[r²SCAN] orthorhombic SrSnO3 [Pnma]: mean electron effective mass = 0.37 electron masses
[HSE06+D3(BJ)] orthorhombic C2H6Br5SeTa [Cmc2_1, no. 36] (remark: doubtful): mean electron effective mass = 3.44 electron masses
[r²SCAN-L] monoclinic ZnMgNa2Cs2O4 [C2, no. 5]: mean electron effective mass = 0.35 electron masses
[r²SCAN] Tb2O2S [P-3m1]: mean electron effective mass = 0.66 electron masses